Task: estimate the r2SCAN result for calcium indium selenide (CaIn$_{2}$Se$_{4}$) in Fd-3m.
Answer: m$_{h}$* (harmonic average over directions) 0.794 m0

Task: estimate the PBEsol result for Sc2TeSeH2 in P-6m2.
Answer: m$_{h}$* (harmonic average over directions) 0.094 m0, G$_{Hill}$ 73.09 GPa, Hill Young's modulus E$_{H}$ 173.5 GPa, c$_{11}$ 181.8 GPa and c$_{12}$ 46.75 GPa

Task: estimate the rVV10 result for thiourea (CH$_{4}$N$_{2}$S) phase VI in Pnma (pressurized to 2 GPa).
Answer: m$_{h}$* (harmonic average over directions) 1.774 m0

Task: estimate the rVV10 result for TaNbO$_{2}$I$_{6}$ in Cm (remark: doubtful).
Answer: m$_{h}$* (harmonic average over directions) 0.841 m0

Q: What does optPBE-vdW give for ytterbium iron hydride (Yb$_{2}$FeH$_{6}$) in Fm-3m (remark: doubtful)?
A: The m$_{h}$* (harmonic average over directions) is 7.020 m0.

Task: estimate the PBEsol result for TaPtGa in F-43m (remark: doubtful).
Answer: m$_{h}$* (harmonic average over directions) 0.251 m0

Q: What does LDA give for sodium lithium antimonide (NaLi$_{2}$Sb) in Amm2 (remark: doubtful)?
A: The m$_{h}$* (harmonic average over directions) is 0.457 m0.

Q: What does rVV10 give for a sheet of SrCdAsI in R-3m (1 layer)?
A: The m$_{h}$* (harmonic average over directions) is 0.214 m0.